Computed values

Ge7F16 (Cc) by r2SCAN+rVV10 => E_above_hull 9 meV per atom, cohesion energy 4.16 eV per atom, crystal density 4.09 g cm⁻³
struvite (NH4MgPO4·6H2O) by r2SCAN+rVV10 => E_above_hull 0.0 meV per atom, cohesion energy 3.95 eV per atom, crystal density 1.75 g cm⁻³; vs experiment: density 1.71 g/cm³ (struvite, 298 K)
MnInGaF6 (P312) by r2SCAN+U => E_above_hull 32 meV per atom, crystal density 3.94 g cm⁻³
MnC2O4·3H2O (Pcca, orthorhombic) by r2SCAN+U+rVV10 => E_above_hull 43 meV per atom, crystal density 2.05 g cm⁻³
K4ScPa3Te8 (R-3m, rhombohedral) by r2SCAN+rVV10 => E_above_hull 14 meV per atom, cohesion energy 4.26 eV per atom, crystal density 5.76 g cm⁻³, formation energy with SOC -1.219 eV per atom
FrTe3Se (P-1) by r2SCAN+rVV10 => E_above_hull 37 meV per atom, crystal density 5.64 g cm⁻³, formation energy with SOC -0.450 eV per atom
SrMg5Sb4 (P-3m1, trigonal) by r2SCAN+rVV10 => E_above_hull 8 meV per atom, cohesion energy 2.92 eV per atom, crystal density 4.14 g cm⁻³, formation energy with SOC -0.704 eV per atom
Cr2O5 (Cmcm) by r2SCAN+U+rVV10 => E_above_hull 142 meV per atom, crystal density 3.16 g cm⁻³
NiCr(PO4)2 (P2_1/m, monoclinic) by r2SCAN+U => E_above_hull 66 meV per atom, crystal density 3.79 g cm⁻³
Pb2O3 (R-3c) by r²SCAN => E_above_hull 77 meV per atom, cohesion energy 3.86 eV per atom, crystal density 10.21 g cm⁻³, formation energy with SOC -0.912 eV per atom; vs experiment: Pb2O3 (P21/c): density 10.05 g/cm³ (298 K), formation enthalpy -491.7 kJ/mol (298 K)
Fr2NaNpCl6 (Fm-3m) by r2SCAN+rVV10 => E_above_hull 0.0 meV per atom, crystal density 4.75 g cm⁻³, formation energy with SOC -2.366 eV per atom
Tl3Sc3PaSe8 (R-3m, rhombohedral) by r2SCAN+rVV10 => E_above_hull 21 meV per atom, cohesion energy 4.68 eV per atom, crystal density 6.39 g cm⁻³, formation energy with SOC -1.442 eV per atom
Cs2Ce2HfSe6 (C2/m, monoclinic) by r2SCAN+rVV10 => E_above_hull 23 meV per atom, cohesion energy 4.89 eV per atom, crystal density 5.16 g cm⁻³, formation energy with SOC -1.874 eV per atom
LaYNpO6 (P-31c, trigonal) by r2SCAN+U => E_above_hull 56 meV per atom, crystal density 6.53 g cm⁻³